Simulation summary

## La2Ti2O7 [P21], N on the O site, Wyck. 2a, frac. coords. 0.27 0.66 0.59
r2SCAN with HSE06 band edges results
number of unpaired electrons in the +3 charge state: 2
number of unpaired electrons in the +2 charge state: 1
number of unpaired electrons in the +1 charge state: 0.00
number of unpaired electrons in the -1 charge state: 0.00

## WSi2(001)/Sr3Ti2O7(001)
r2SCAN+rVV10 with HSE06 band edges results
remark: this method failed a lab check: a barrier's change between two metals on one substrate
n-SBH: 0.24 eV
p-SBH: 3.22 eV

## Ag2Cr2TiS6 [P-31m]
DFT (r2SCAN) results
phonon free energy F_ph(50 K): 37 meV/atom
phonon free energy F_ph(100 K): 32 meV/atom
phonon free energy F_ph(200 K): 14 meV/atom
phonon free energy F_ph(298 K): -14 meV/atom
phonon free energy F_ph(600 K): -143 meV/atom
phonon free energy F_ph(1000 K): -372 meV/atom

## MnRh4AuGa2 [P4/mmm]
DFT (r2SCAN) results
mean atomic volume: 14.2 A^3/atom

## AgSe2NbO7 [Cmcm], Bi substituting for Se, 1 in 8
rVV10 results
total magnetization of the cell: 1 μB
largest local magnetic moment (spin contribution): 0.225 μB

## InGa2AlO6 [C2/c]
DFT (r2SCAN) results
electron Fröhlich coupling constant: 1.33
electron polaron binding energy E_p: 98 meV
polaronic electron mass: 0.37 m_e
Frohlich coupling strength for holes: 4.46
binding energy E_pol of a hole polaron: 350 meV
mean polar LO phonon energy: 72 meV

## (100)-oriented ordered Hf0.5Ti0.5O2 surface [I41md], top layer O, then HfTiO2
DFT (r2SCAN) results
unoccupied surface-state depth (E_c − E_ss): 0.11 eV
isotropic surface stress f (tensile positive): 0.9 N/m

## NaCuC2 [P4/mmm]
r2SCAN shifted to the HSE06 gap results
n_∞: 2.07
electronic dielectric constant: 4.29
index of refraction at 589 nm: 2.27
zero-frequency electronic birefringence Δn(0): 0.701
birefringence at 589 nm: 0.907
lowest photon energy with direct absorption coefficient α_dir ≥ 1 μm⁻¹: 2.70 eV

## RbLiAg2Te2 [C2/m]
r2SCAN+rVV10 shifted to the HSE06 gap results
n_∞: 2.65
electronic dielectric constant: 7.04
index of refraction at 589 nm: 3.03
zero-frequency electronic birefringence Δn(0): 0.256
birefringence at 589 nm: 0.554
lowest photon energy with direct absorption coefficient α_dir ≥ 1 μm⁻¹: 1.54 eV

## 4H-SiC [P63mc], Re on the C site, Wyck. 2a, frac. coords. 0 0 0.19
r2SCAN with HSE06 band edges results
remark: further charges may be stable
zero-phonon energy for hole capture at a centre of charge 0: 1.94 eV
lattice reorganization energy λ (h⁺ capture, initial q = 0): 0.38 eV
mean phonon energy ħω for hole capture at q = 0: 70 meV
ΔE_b (classical, nonradiative hole capture, q = 0): 1.61 eV
luminescence band maximum for radiative capture of a hole by the defect with charge 0: 1.56 eV
emission FWHM at room temperature for hole capture in charge state 0: 0.41 eV

## La2PdAl4Ge2 [I4/mmm]
DFT (r2SCAN) results
bulk modulus B_0: 83 GPa

## (001)-oriented α-Ga4GeO8 surface [C2/m], top layer O, then Ga, from the bulk band edges
hybrid DFT (HSE06) results
surface electron affinity χ: 4.92 eV

## (11-20)-oriented ZrCuSn surface [P-6m2], 4.4 Å thick
hybrid DFT (HSE06) results
density of states within about 0.2 eV of the Fermi energy: 0.543 states/eV per atom

## C16H12FNO2S [P-1]
r2SCAN with spin–orbit coupling results
r2SCAN-calculated gap including spin-orbit effects: 3.52 eV

## Mg3InN3 [R3m]
DFT (r2SCAN) results
E_form: -0.64 eV per atom

## K2AlP2S7 [C2/m]
r2SCAN+rVV10 results
E_hull: 0.0 meV/atom
cohesive energy per atom: 3.79 eV per atom
calculated density: 2.24 g/cm³

## CuMoO4 [P-1], evaluated at temperature T = 600 K
DFT (r2SCAN) results
lattice thermal conductivity κ_L: 2.7 W m⁻¹ K⁻¹
isotopically pure lattice thermal conductivity: 2.7 W m⁻¹ K⁻¹
phonon thermal conductivity for a grain size of 100 nm: 2.3 W m⁻¹ K⁻¹
lattice contribution to the thermal diffusivity: 0.86 mm²/s
constant-volume heat capacity: 3.14 MJ/(m³ K)
heat-capacity-weighted anharmonic linewidth (% of frequency): 4.9

## La4Pt2O [I4/mmm]
DFT (r2SCAN) results
ε_1 at 633 nm: 0.81
dielectric loss factor ε″ at 633 nm wavelength: 15

## Cs4RbK3Br8 [R-3m]
r2SCAN+rVV10 results
E_hull: 31 meV/atom
cohesive energy per atom: 3.15 eV per atom
calculated density: 3.45 g/cm³

## In2Si2O7 [C2/m], N on O's site, site 8j at 0.23 0.16 0.22, in the growth that favours it most
r2SCAN with HSE06 band edges results
remark: further charges may be stable
defect formation energy at the valence band maximum (q = +1): 1.40 eV
defect formation energy at the valence band maximum (q = 0): 2.60 eV
defect formation energy at the valence band maximum (q = -1): 5.51 eV

## F-43m AlAs(110) on I-42d ZnSnP2(110), fit 4
r2SCAN+rVV10 with dielectric-dependent hybrid r2SCAN band edges results
remark: this method missed its lab check
valence band offset of AlAs with respect to ZnSnP2: -0.32 eV
conduction band offset of AlAs with respect to ZnSnP2: 0.14 eV

## Sb2S2Se [R-3m], -2.25% biaxial strain in the (0001) plane
r2SCAN+D3(BJ) results
lowest zone-centre optic mode frequency (negative when imaginary): 56.61 cm-1

## Ba2SrZrH2O4 [P21/c]
DFT (r2SCAN) results
calculated density: 5.23 g/cm³
cohesive energy per atom: 5.28 eV per atom

## Ba3SrGe2O8 [P-3m1]
DFT (r2SCAN) results
E_hull: 36 meV/atom
cohesive energy per atom: 5.44 eV per atom
calculated density: 5.41 g/cm³

## SbSiSe3 [R-3]
r2SCAN+rVV10 results
remark: without LO-TO splitting
ω_max(Γ): 542 cm-1

## AgZnAl2 [R-3m]
DFT (r2SCAN) results
shortest Zn–Al distance: 2.70 Å
shortest Ag–Al distance: 2.77 Å

## ZrNbMoP3 [R3]
DFT (PBEsol) results
lowest zone-centre optic mode frequency (negative when imaginary): 184.7 cm-1

## YFe4Ga [F-43m]
DFT (r2SCAN) results
magnetic moment at the Y site: -0.30 μB
magnetic moment at the Fe site: 2.71 μB
magnetic moment at the Ga site: -0.12 μB

## Pt2Si(100) on a Ti3AlC(100) substrate
r2SCAN+rVV10 results
work of separation W_sep: 3.40 J m-2
smallest cross-interface atomic separation: 2.44 Å
contact potential difference (CPD): 1.56 eV

## Mn3Zn11 [Immm], -1% (001) biaxial strain
DFT (r2SCAN) results
total magnetic moment per atom: 0.75 Bohr magnetons per atom

## IrO2(101) on a tetragonal GeO2(101) substrate, coincidence cell 2
r2SCAN+rVV10 results
remark: this method failed a lab check: work of separation
work of separation W_sep: 4.29 J m-2

## Sc2TiO5 [Cmc21]
r2SCAN+U results
bulk modulus B_0: 173 GPa